r2SCAN gives the 121Sb Mössbauer spectrum of Mn₂PtSb₆ [P-31m] a Sb isomer shift relative to InSb of -0.79 mm/s, a signed quadrupole coupling constant (QCC) of Sb of -7.48 mm/s, a Sb-site Vzz of 17.1 ×10²¹ V/m² and an EFG asymmetry parameter η at the Sb site of 0.83.